Calculated properties

According to HSE06, a carbon dopant on an oxygen site complexed with a magnesium dopant on an indium site in cubic indium oxide (remark: C_O–Mg_In(+5) may not be converged; shallow levels aren't counted) has a highest stable charge of 5 e. According to HSE06, Si on Ga's site next to Zn on Ga's site in β-Ga2O3 (space group C2/m) (remark: shallow levels aren't counted) has a highest stable charge of 1 e and a lowest stable charge of 0 e. According to HSE06, an yttrium dopant on a hafnium site complexed with an yttrium dopant on a hafnium site in m-hafnium oxide (remark: the host may rearrange around Y_Hf–Y_Hf(+1); shallow levels aren't counted) has a highest stable charge of 1 e. According to HSE06, an arsenic antisite on the gallium site complexed with a boron dopant on a gallium site in GaAs (gallium arsenide) (remark: shallow levels aren't counted) has a highest stable charge of 2 e and a lowest stable charge of 0 e. According to HSE06, an oxygen-site vacancy complexed with a hydrogen interstitial defect in alpha-beryllium oxide (remark: shallow levels aren't counted) has a highest stable charge of 3 e and a lowest stable charge of -3 e. At the HSE06 level, an indium substitutional complexed with the vacancy in Si (silicon) (remark: shallow levels aren't counted) shows a highest stable charge of 1 e and a lowest stable charge of -2 e. According to HSE06, an oxygen-site vacancy complexed with a hydrogen interstitial defect in θ-alumina (remark: shallow levels aren't counted) has a highest stable charge of 3 e and a lowest stable charge of -1 e. According to HSE06, an oxygen-site vacancy complexed with an oxygen-site vacancy in cubic scandium oxide (space group Ia-3, no. 206) (remark: shallow levels aren't counted) has a highest stable charge of 4 e and a lowest stable charge of -1 e. At the HSE06 level, an oxygen dopant on a phosphorus site complexed with a phosphorus-site vacancy in GaP (gallium phosphide) (remark: the host may rearrange around O_P–v_P(+2); O_P–v_P can rearrange into a lower defect; shallow levels aren't counted) shows a highest stable charge of 2 e.